DFT results

KNaAl2Sb8 [Pmn21, #31], temperature: 600, bands: hse06, carriers: electrons, doping: 19 / phonons at Γ and the response to a field (r²SCAN+rVV10) / zero-frequency dielectric constant ε(0) given to AMSET: 15.7 / effective polar optical phonon energy ħω_po: 13 meV
Cu3AuO2 [I4132], temperature: 600, bands: hse06, carriers: electrons, doping: 19 / phonons at Γ and the response to a field (r²SCAN+U) / zero-frequency dielectric constant ε(0) given to AMSET: 8.4 / effective polar optical phonon energy ħω_po: 27 meV
TlCuHfSe3 [Cmcm, #63], temperature: 600, bands: hse06, carriers: electrons, doping: 19 / phonons at Γ and the response to a field (r²SCAN+rVV10) / zero-frequency dielectric constant ε(0) given to AMSET: 38.9 / effective polar optical phonon energy ħω_po: 17 meV
BiInTe [Pnma, #62] / phonons at Γ and the response to a field (r²SCAN+rVV10) / zero-frequency dielectric constant ε(0) given to AMSET: 18.3 / effective polar optical phonon energy ħω_po: 17 meV
Sr3As4 [Fdd2], temperature: 600, bands: hse06, carriers: electrons, doping: 19 / phonons at Γ and the response to a field (r²SCAN) / zero-frequency dielectric constant ε(0) given to AMSET: 15.9 / effective polar optical phonon energy ħω_po: 19 meV